## Sb2O5 [Cmmm]
SevenNet-0 (machine-learned potential) results
ΔE relative to C2/c: 87.56 meV/atom